When LaZnAlGe2 in P3m1 is calculated with r2SCAN, the single-crystal elastic constant C11 is 151 GPa, the single-crystal elastic constant C12 is 32.2 GPa, the single-crystal elastic constant C13 is 38.5 GPa, the single-crystal elastic constant C33 is 139 GPa, the single-crystal elastic constant C44 is 20.1 GPa and the single-crystal elastic constant C14 is 10.8 GPa. When Bi4O4Se3 in P4/mmm is calculated with r²SCAN+rVV10, the magnetization M is 0.0 μB per atom. We ran r²SCAN+rVV10 on Cs2BeTiTe4 in Fddd and found that its avg. Bader vol. (Cs) is 40.9 Å³, its avg. Bader vol. (Be) is 3.3 Å³, its avg. Bader vol. (Ti) is 12.3 Å³ and its avg. Bader vol. (Te) is 52.6 Å³. When HgPdBr4 in P21/c is calculated with r²SCAN+rVV10, the energy above hull (E_hull) is 23 meV atom⁻¹, the cohesive energy is 2.30 eV/atom, the D_calc is 6.27 g/cm³ and the formation energy E_f calculated with spin–orbit coupling (SOC) is -0.441 eV/atom. We ran HSE06 on AgGa4S7 in Pmn21 and found that its calculated Eg is 0.5 eV. When Am2(CN2)Cl2 in C2/m is calculated with r²SCAN shifted to the HSE06 gap, the n(589 nm) at 22° from c is 2.50, the refractive index at 589 nm for light polarized along b is 2.65 and the n(589 nm) at 13° from the a axis is 2.78. We ran r2SCAN on Ti5TaCo4 in P4/mmm and found that its number of electrons in occupied 3d states per Ti atom is 2.9, its barycentre of the filled part of the Ti 3d band referenced to the Fermi energy is -2.17 eV, its number of electrons in occupied 5d states per Ta atom is 4.2, its barycentre of the filled part of the Ta 5d band referenced to the Fermi energy is -1.89 eV, its number of electrons in occupied 3d states per Co atom is 7.8 and its barycentre of the filled part of the Co 3d band referenced to the Fermi energy is -2.63 eV. We ran r2SCAN on KNaTeO3·3H2O in P31c (remark: signs depend on the cell's orientation) and found that its ionic contribution to the clamped EO tensor element r13 is 0.97 pm/V, its ionic contribution to the clamped EO tensor element r33 is 0.47 pm/V, its ionic contribution to the clamped EO tensor element r51 is 0.78 pm/V and its ionic contribution to the clamped EO tensor element r11 is -0.02 pm/V. We ran r²SCAN+rVV10 on Fm-3m Ag(111) on Pnma Ca2Sn(001) and found that its shortest nearest-neighbor distance across the interface is 2.76 angstrom and its interface dipole barrier is 1.65 eV. We ran r2SCAN on the (100) surface of ScCrPd6 in P4/mmm (terminated by 4 Pd over ScCrPd2) and found that its work function Φ is 4.8 eV. When NiCr3O6 in R3 is calculated with r²SCAN+U, the electric field gradient Vzz at Ni is -0.153 ×10²¹ V/m², the η of the EFG at Ni is 0.00, the modulus of the nickel nuclear quadrupole coupling e²Qq/h is 0.598 MHz and the frequency of the uppermost Ni NQR line is 0.299 MHz. We ran r2SCAN on LiSmEu2O4 in Pnma and found that its vib. free energy (50 K) is 50 meV atom⁻¹, its vib. free energy (100 K) is 47 meV atom⁻¹, its vib. free energy (200 K) is 34 meV atom⁻¹, its vib. free energy (298 K) is 12 meV atom⁻¹, its vib. free energy (600 K) is -95 meV atom⁻¹ and its vib. free energy (1000 K) is -294 meV atom⁻¹. When Rb3NaMn2Br9 in P-3m1 is calculated with r²SCAN+U+rVV10, the magnetization M is 0.6 μB per atom. We ran r²SCAN with HSE06 band edges on Sb on Ge's site in Ge3Si13 in P1 (site 1a at 0.5 0.82 0.06) (remark: further charges may be stable) and found that its charge-state transition level (+/0) referenced to the VBM is 1.08 eV and its charge-state transition level (+/0) under the CBM is 0.03 eV. When SrPt6Ga4 in P-6m2 is calculated with r2SCAN, the bulk resistivity times mean free path along the axis where the product is largest is 25.4 ×10⁻¹⁶ Ω m². When Sb-121 Moessbauer spectrometry of SbI2Cl in Imm2 is calculated with r²SCAN+rVV10, the Sb isomer shift relative to InSb is -7.60 mm/s, the quadrupole coupling eQV_zz at the Sb site is -0.37 mm/s, the electric field gradient Vzz at Sb is 0.84 ×10²¹ V/m² and the η of the EFG at Sb is 0.87. When alpha-Mg3N2 is calculated with r2SCAN, the magnetization M is 0.0 μB per atom. We ran r2SCAN on SrBeAsH in P3m1 and found that its electric field gradient Vzz at H is 0.58 ×10²¹ V/m², its η of the EFG at H is 0.00, its modulus of the hydrogen nuclear quadrupole coupling e²Qq/h is 0.040 MHz and its frequency of the uppermost H NQR line is 0.030 MHz. We ran r2SCAN on SrNbWO6 in P4/nmm and found that its cell volume per atom is 13 Å³ per atom. When Y on Hf's site in Y4Hf3O12 in P-1 (site 2i at 0.11 0.14 0.91, in the growth that favours it most) is calculated with r²SCAN with HSE06 band edges, the ΔEf(q = 0) with the Fermi energy at the VBM is 1.15 eV and the ΔEf(q = -1) with the Fermi energy at the VBM is 2.29 eV. We ran r2SCAN on NbFeB2 in Pnma and found that its average Nb Bader charge is 1.46 e, its average Fe Bader charge is 0.19 e and its average B Bader charge is -0.82 e. We ran r²SCAN+rVV10 on Sr2SiS4 in Ama2 and found that its hole effective mass along a is 1.5 m0, its m*h,b is 1.6 m0 and its hole effective mass along c is 2.3 m0. When Rb2CmBr6 in P-3m1 is calculated with r²SCAN+rVV10, the formation energy E_f calculated with spin–orbit coupling (SOC) is -1.745 eV/atom and the N(EF) including spin-orbit coupling is 0.60 per eV per atom. We ran r²SCAN+rVV10 on Y5SbSe4 in Immm and found that its absorptive part of the interband relative permittivity at 3 eV is 4.1 and its absorptive part of the interband relative permittivity at 5 eV is 6.8. We ran HSE06 on Cs2GaNpCl6 in Fm-3m and found that its calculated Eg is 3.4 eV. We ran r2SCAN on InBiO2 in P63/mmc and found that its lowest zone-centre optic mode frequency (negative when imaginary) is 35.71 cm⁻¹. We ran r2SCAN on Ta5MoCN5 in P3m1 and found that its D_calc is 13.91 g/cm³, its mean distance to the closest neighbouring atom is 2.204 angstrom, its cell parameter a is 2.947 angstrom, its unit cell dimension c is 17.18 angstrom and its ⟨dNN⟩ (Mo site, 6-fold coordination) is 2.202 angstrom. We ran evGW0 from r²SCAN on AlSi2C2N in P63mc and found that its minimum direct band gap (evGW0) is 5.86 eV. When AlNbN2 in P63/mmc is calculated with r2SCAN, the magnetization M is 0.0 μB per atom. When Sr2MgRuO6 in C2/m is calculated with r2SCAN, the Fermi-level density of states is 0.37 per eV per atom. We ran r²SCAN+rVV10 on Rb3Ce2PuSe6 in C2/m and found that its magnetization M is 0.6 μB per atom. When CaMn2Al9 in P6/mmm is calculated with r2SCAN, the Weiss temperature is 374 K.